Calculated properties

| formula | symmetry | method | result |
|---|---|---|---|
| Be2SiS4 | P-42m | r2SCAN+rVV10 | conventional cell volume 366.0 Å³; number of atoms in the cell 21 |
| CoFeO2(OH)2 | P21/c | r2SCAN | conventional cell volume (16 atoms) 119.5 Å³ |
| Ca2ScTaO6 | P4/mmm | MACE-MPA-0 (machine-learned potential) | conventional cell volume 132.2 Å³; number of formula units Z 1 |
| Ag3AuSb4Te4 | Cm | PET-OMat-S (machine-learned potential) | conventional cell volume (Z = 2) 703.6 Å³; volume per atom 29.32 Å³ |
| K2GaV3O10 | Pna2_1 | r2SCAN+U | conventional cell volume (64 atoms) 928.0 Å³ |
| Li3Pd2Pt | R-3c | r2SCAN | conventional cell volume (hexagonal axes) 490.7 Å³; number of atoms in the cell 36 |
| B1 KH | - | PBEsol | conventional cell volume (Z = 4) 176.0 Å³ |
| RuIrBr6 | P-31m | r2SCAN+rVV10 | conventional cell volume 215.3 Å³; number of formula units Z 1 |
| SrMgSn2Al | I-4m2 | PBEsol+D3(BJ) | conventional cell volume (Z = 2) 252.4 Å³; volume per atom 25.24 Å³ |
| Cs2LiBiBr6 | Fm-3m | PBE+D3 | conventional cell volume (Z = 4) 1421 Å³ |
| NaBa2CaHf3TaO12 | P1 | r2SCAN | conventional cell volume (20 atoms) 272.4 Å³ |
| LaMnAg2 | P4/mmm | PET-OMat-S (machine-learned potential) | conventional cell volume (Z = 1) 87.23 Å³; volume per atom 21.81 Å³ |